Computed values

We ran r²SCAN on MnNi₆Sb (space group P-6m2) and found that its convex hull distance ΔE_hull is 58 meV atom⁻¹, its cohesive energy Ec is 4.32 eV atom⁻¹, its density of states at the Fermi energy is 0.84 per eV per atom, its unrenormalised electronic heat capacity coefficient is 15.92 mJ/(mol K²), its crystal density is 9.18 g/cm³ and its formation enthalpy with spin-orbit coupling is -0.105 eV atom⁻¹. We ran r²SCAN on Sr₈Au₂Sn (space group C2/m) and found that its convex hull distance ΔE_hull is 102 meV atom⁻¹, its cohesive energy Ec is 2.65 eV atom⁻¹, its density of states at the Fermi energy is 0.50 per eV per atom, its unrenormalised electronic heat capacity coefficient is 13.0 mJ/(mol K²), its crystal density is 4.70 g/cm³ and its formation enthalpy with spin-orbit coupling is -0.438 eV atom⁻¹.